First-principles data

r2SCAN meta-GGA predicts that hexagonal TiPdGe [P-62m] (biaxial ε_∥ = +1.2%, (0001) plane) has a minimum optical phonon frequency ω_min at the Γ point (imaginary modes negative) of 78.78 cm^-1.
PET-OMat-S (machine-learned potential) gives tetragonal CoPd7 [I4/mmm] a minimum optical phonon frequency ω_min at the Γ point (imaginary modes negative) of 99.35 cm^-1.